Calculated properties

[DFT (LDA)] NbVN₂ (P4/mmm): calculated energy band gap = 0.00 eV